Computed values

| Crystal | Space group | System | Method | Remark | Result |
|---|---|---|---|---|---|
| MgPd14Al | No. 123 | - | DFT (r2SCAN) | - | average volume per atom 14.8 Å3/atom |
| ScGa3N4 | No. 8 | Ga_{Sc} | DD-RSH-CAM | - | E(1+/0) - E_VBM 0.30 eV; donor ionization energy (1+/0) 3.45 eV |
| ScAlSeS2 | No. 36 | - | hybrid DFT (HSE06) | - | average volume per atom 24.9 Å3/atom |
| KTlF3 | P-1 | - | DFT (r2SCAN) | - | nearest-neighbour bond length d(Tl–F) 2.18 Å; nearest-neighbour bond length d(K–F) 2.63 Å |
| yttrium sesquiselenide | No. 70 | (010) surface plane, top layer Y2Se3, then Y2Se3, from the bulk band edges | r2SCAN+rVV10 | - | surface IP 5.58 eV |
| LiPu(HF2)2F2 | No. 14 | - | DFT (r2SCAN) | - | ΔE_hull 94 meV atom⁻¹; atomization energy per atom 4.38 eV atom⁻¹; density 5.26 g/cm^3; formation energy with SOC -2.884 eV atom⁻¹ |
| Sc2AsP | No. 123 | - | DFT (r2SCAN) | - | As-site Vzz -0.16 ×10²¹ V/m²; arsenic electric field gradient (EFG) asymmetry parameter 0.00; magnitude of CQ(As) 1.18 MHz; highest NQR transition frequency for As 0.592 MHz; P-site Vzz 0.05 ×10²¹ V/m²; phosphorus electric field gradient (EFG) asymmetry parameter 0.00 |
| sodium monophosphide | No. 19 | Si_{P}, site at 0.15 0.18 0.12, multiplicity 4, Wyckoff letter a | hybrid DFT (HSE06) | - | E(1+/0) - E_VBM 0.25 eV; donor ionization energy (1+/0) 1.30 eV; acceptor ionization energy (0/1-) 0.64 eV; E_CBM - E(0/1-) 0.91 eV |
| Te-Ge-Si glass (20 at.% Ge and 20 at.% Si, balance Te) | - | - | DFT (r2SCAN) | a learned potential made the glass | low-frequency dielectric constant 15.701 |
| SrTi11O20 | No. 2 | - | r2SCAN+U | - | conduction-band effective mass 12.00 m0 |
| double perovskite strontium copper tungstate | - | (001) surface plane, top layer CuWO4, then O, from the bulk band edges | DFT (r2SCAN) | - | surface IP 5.70 eV |
| bcc elemental silver | - | - | DFT (r2SCAN) | - | real permittivity ε′ at 633 nm -18; optical dielectric constant (imaginary part, 633 nm) 1.2 |
| CuCr2S4 | Fd-3m | - | DFT (r2SCAN) | - | Cu-site Vzz 0.00 ×10²¹ V/m²; Cr-site Vzz -0.52 ×10²¹ V/m²; chromium electric field gradient (EFG) asymmetry parameter 0.00; magnitude of CQ(Cr) 1.89 MHz; highest NQR transition frequency for Cr 0.946 MHz; S-site Vzz 1.03 ×10²¹ V/m² |
| WNiP2 | No. 194 | - | r2SCAN with spin–orbit coupling | The undoped crystal's own electrons and holes change the coefficient by 10 μV/K or more up to 10²¹ per cm³ at 300 K, up to 10²¹ at 600 K and up to 10²¹ at 900 K, and the second set's often at heavier doping and lower temperature too. Those values, of which some even have their sign reversed, hang on the overlap, and on giving electrons and holes the same relaxation time. r2SCAN can close a real gap. HSE06 gives these bands no gap | Seebeck coefficient at zero doping and T = 300 K -2 uV/K; Seebeck coefficient at zero doping and T = 600 K -5 uV/K |
| hexagonal cadmium(II) sulfide | - | - | r2SCAN+rVV10 and r2SCAN | - | maximum thickness-shear-mode (TSM) coupling coefficient k² 6.8 %; maximum effective transverse piezoelectric coefficient e31,f 0.53 C m⁻²; max. energy harvesting FoM 3.3 GPa |
| Mn2Rh4GaAl | No. 123 | - | DFT (r2SCAN) | - | nearest-neighbour bond length d(Mn–Rh) 2.60 Å; nearest-neighbour bond length d(Rh–Al) 2.60 Å; nearest-neighbour bond length d(Rh–Ga) 2.61 Å |
| FeSO3 | Pnma | - | r2SCAN+U and HSE06 | - | ε(0) 9.4 |
| cubic TmIn3(111)/cubic ZrO2(111) | - | - | r2SCAN+rVV10 with HSE06 band edges | this method failed a lab check: a barrier's change between two metals on one substrate; 4f levels left out | n-type Schottky barrier 1.30 eV; p-type Schottky barrier 3.69 eV |
| magnesium orthogermanate | No. 74 | Sb_{Ge} | r2SCAN with HSE06 band edges | further charges may be stable | number of unpaired electrons per defect of charge +1 0.00; number of unpaired electrons per defect of charge 0 1 |
| Fe4TeSe3 | Amm2 | at 300 K | r2SCAN+rVV10 | - | heat-carrier mean free path (median) 42 nm; median group velocity of heat-carrying phonons 1.7 km s⁻¹; thermal-conductivity-weighted median phonon lifetime 24 ps |
| Ga3Al3P2Sb4 | P3m1 | - | DFT (r2SCAN) | - | frequency of the lowest Γ-point optical mode (negative values denote imaginary frequencies) 34.52 1/cm |
| orthorhombic Y3Ge5 | - | - | DFT (r2SCAN) | - | plasma energy 2.64 eV; rms band velocity at the Fermi level 3.88 ×10⁵ m/s; bulk resistivity × electron mean free path 31.8 ×10⁻¹⁶ Ω m²; lowest free-carrier plasma energy 1.74 eV; plasma frequency along the direction where it is highest 3.54 eV; ρ × λ (best axis) 19.6 ×10⁻¹⁶ Ω m² |
| PtAg4Au | No. 12 | - | DFT (r2SCAN) | - | second-order elastic constant C44 50.2 GPa; second-order elastic constant C55 31.8 GPa; second-order elastic constant C66 50.4 GPa; second-order elastic constant C15 19.7 GPa; second-order elastic constant C25 -1.8 GPa; second-order elastic constant C35 -21.2 GPa |
| BaPt2Ga4 | No. 71 | - | DFT (r2SCAN) | - | dimensionless electron–phonon coupling (EPC) strength λ 0.39; percentage of the electron-phonon coupling constant λ from the three lowest branches 32 %; superconducting critical temperature Tc 0.19 K; anisotropic Tc 0.21 K; superconducting transition temperature from the McMillan formula 0.22 K; Allen–Dynes Tc 0.23 K |